We ran r2SCAN0 on Tl-2212 (Ba2CaCu2O8Tl2) and found that its energy of formation is -1.7 eV per atom. When Cs2Cu2HfSe4 in C2 is calculated with SCAN+rVV10 (remark: doubtful: it includes the strain energy of another functional's geometry), the energy of formation is -1.0 eV per atom. When ordered In0.375Ga0.625Sb in I-4m2 is calculated with PET-OMat-S (machine-learned potential), the energy of formation is -0.1 eV per atom. We ran r2SCANh on Ca12Cr11O48Ta in C222 and found that its energy of formation is -2.4 eV per atom. When LuSe2Tl in R-3m is calculated with r2SCAN+rVV10, the energy of formation is -1.5 eV per atom. When Ta6Nb5Sb in Immm is calculated with r2SCAN meta-GGA, the energy of formation is 0.0 eV per atom.